- ordered IrGa0.5Al1.5 (Pmc21): r²SCAN ε2^inter(3 eV) 15, ε2^inter(5 eV) 13